Calculated properties

formula & theory & result \\
\hline
W₂B(001) grown on LaCu₂(101̄1) & r2SCAN+rVV10 & interfacial work of separation 3.35 J/m2; smallest cross-interface atomic separation 2.52 Å; contact potential difference Φ(W₂B) − Φ(LaCu₂) 2.00 eV \\
zinc-blende BN(110) grown on CdO(100) & r2SCAN+rVV10 & interfacial work of separation 1.00 J/m2; smallest cross-interface atomic separation 1.48 Å; interface dipole 2.30 eV \\